Cu2PtP2 (P1, no. 1) | r2SCAN+rVV10 | volume: 14.0 Å3/atom
FrFeCr2O8 (P-3) | r2SCAN+U | volume: 17.2 Å3/atom
Al2SrLi (Cmcm, no. 63) | r2SCAN+rVV10 | volume: 23.6 Å3/atom
ordered CuInSe1.5S0.5 (C2, no. 5), at a pressure of 4 GPa | PBEsol | volume: 22.0 Å3/atom